Calculated properties

Q: What does r²SCAN+rVV10 with HSE06 band edges give for Ag at the Hg position in cinnabar mercury telluride?
A: The ε(0/-) − Ev is 0.01 eV and the Ec − ε(0/-) is 0.95 eV.

Q: What does r²SCAN give for RbMgRhF6 [Imma]?
A: The splitting of the top two valence bands is 0.03 eV.

Task: estimate the r²SCAN+U result for Y2FeCrO6 [P21/c].
Answer: single-crystal elastic constant C46 -1.7 GPa

Task: estimate the r²SCAN+rVV10 result for Cu(111) on ZrO2(110) (polar orthorhombic hafnia type).
Answer: interfacial separation 2.09 angstrom

Q: What does PBEsol give for a (010)-oriented surface of Sc6Te3SeS2 [C2/m] (film thickness 5.8 Å)?
A: The specific surface energy is 1.02 J/m^2.

Q: What does r²SCAN+rVV10 give for AlCl5 [Cm]?
A: The mean atomic volume is 27.2 Å³/atom.

Q: What does PBEsol give for MgYAu2Cd2 [P-3m1] (+1.5% biaxial strain in the (0001) plane, other dimensions held)?
A: The density of electronic states g(E) within roughly 0.2 eV on either side of the Fermi level is 0.499 states/eV per atom, the strain energy is 6.952 meV per atom and the mean in-plane normal stress in the tension-positive convention is 3.424 GPa.

Q: What does r²SCAN give for L12 TaCo3 [Pm-3m]?
A: The vibrational Helmholtz energy A_vib at 50 K is 36 meV per atom, the vibrational Helmholtz energy A_vib at 100 K is 33 meV per atom, the vibrational Helmholtz energy A_vib at 200 K is 18 meV per atom, the vibrational Helmholtz energy A_vib at 298 K is -7 meV per atom, the vibrational Helmholtz energy A_vib at 600 K is -127 meV per atom and the vibrational Helmholtz energy A_vib at 1000 K is -345 meV per atom.

Q: What does r²SCAN give for Gd3GaO6 [Cm]?
A: The calculated electronic band gap is 2.97 eV.

Task: estimate the HSE06 result for K3La2NdTe6 [C2/m] (remark: 4f levels left out).
Answer: calculated Eg (direct) 2.52 eV, calculated band-gap energy (incl. SOC) 1.83 eV and calculated direct band gap with SOC 2.40 eV

Task: estimate the r²SCAN result for CuMg3O4 [Pm-3m].
Answer: unscreened Drude plasma frequency ħω_p 2.84 eV, lowest plasmon energy ħω_pl 2.10 eV, transparency window width above the plasmon energy 3.14 eV, plasmonic quality factor −ε1/ε2 at 633 nm 1.1, solar-weighted absorptance of an optically thick sample 51 % and luminous transmittance T_lum for a 10 nm thin film 95 %

Q: What does r²SCAN give for TiMoSi4 [C2/m]?
A: The unscreened Drude plasma frequency ħω_p is 4.78 eV, the smallest principal Drude plasma energy ħω_p is 3.78 eV, the lowest plasmon energy ħω_pl is 20.54 eV, the solar-weighted absorptance of an optically thick sample is 49 %, the luminous transmittance T_lum for a 10 nm thin film is 24 % and the hyperbolic bandwidth is 0.00 eV.

Q: What does r²SCAN give for ordered Hf0.5Zr1.5Ge [Fmm2]?
A: The unscreened Drude plasma frequency ħω_p is 3.67 eV, the smallest principal Drude plasma energy ħω_p is 2.78 eV, the lowest plasmon energy ħω_pl is 17.69 eV, the solar-weighted absorptance of an optically thick sample is 46 %, the luminous transmittance T_lum for a 10 nm thin film is 27 % and the hyperbolic bandwidth is 0.00 eV.

Q: What does HSE06 give for Sc3Hf [Immm]?
A: The mean atomic volume is 24.3 Å³/atom.

Task: estimate the r²SCAN result for a (111)-oriented surface of Nb3Ir [Pm-3n] (top layer half a plane of Ir, then 3 Nb).
Answer: specific surface energy 2.86 J/m^2

Q: What does r²SCAN give for lanthanum(III) molybdate (La2Mo3O12) [P-421m]?
A: The B/G ratio is 2.33, the speed of longitudinal sound waves is 4.56 km/s, the sound velocity vT (shear mode) is 2.38 km/s, the Debye velocity is 2.66 km/s, the Debye temperature (ΘD) is 297 K and the κph,min is 0.73 W m-1 K-1.

Q: What does r²SCAN with HSE06 band edges give for La at the Sr position in Sr6ZrO8 [Fm-3m] (optimal growth conditions for forming the defect) (remark: further charges may be stable)?
A: The charge-state +2 formation energy (EF at the VB maximum) is -3.77 eV, the charge-state +1 formation energy (EF at the VB maximum) is -4.09 eV and the charge-state -1 formation energy (EF at the VB maximum) is 6.17 eV.

Task: estimate the r²SCAN+U result for CaInVF6 [P312].
Answer: Ca-projected mean phonon frequency 225 cm⁻¹, In-projected mean phonon frequency 50 cm⁻¹, V-projected mean phonon frequency 313 cm⁻¹ and F-projected mean phonon frequency 255 cm⁻¹

Task: estimate the r²SCAN result for BaMg3(CO3)4 [R32].
Answer: compression modulus 98 GPa

Task: estimate the r²SCAN result for B11 TiAg.
Answer: electric field gradient Vzz at Ti 2.65 ×10²¹ V/m², Ti-site field-gradient asymmetry parameter 0.02, Ti quadrupolar coupling magnitude 15.9 MHz, highest Ti NQR frequency 3.40 MHz, electric field gradient Vzz at Ag -5.98 ×10²¹ V/m² and Ag-site field-gradient asymmetry parameter 0.02

Task: estimate the HSE06+SOC result for MgHfPt2Sb2 [I-42d].
Answer: S_undoped(300 K) -44 μV/K, S_undoped(600 K) -8 μV/K and S_undoped(900 K) 25 μV/K

Q: What does r²SCAN+rVV10 give for C4H14CdCl4N2 [P21/c]?
A: The electric field gradient Vzz at N is 1.36 ×10²¹ V/m², the N-site field-gradient asymmetry parameter is 0.62, the N quadrupolar coupling magnitude is 0.674 MHz, the highest N NQR frequency is 0.610 MHz, the electric field gradient Vzz at Cd is -10.8 ×10²¹ V/m² and the Cd-site field-gradient asymmetry parameter is 0.18.

Q: What does r²SCAN with HSE06 band edges give for a B vacancy in Pr2MoB2O9 [P-1] (2i site at (0.24, 0.75, 0.84), under the growth conditions most favorable for the defect) (remark: further charges may be stable)?
A: The formation energy with the Fermi level at midgap is 3.63 eV.

Q: What does HSE06 give for H on O's site in amorphous HfAl2O5 (remark: this method failed its lab check; a learned potential made the glass; the carrier often lies away from the defect)?
A: The standard deviation of the (+1/0) trap level above EV among sites is 0.23 eV, the standard deviation of the (0/-1) trap level above EV among sites is 0.54 eV and the standard deviation of the (+1/-1) trap level above EV among sites is 0.32 eV.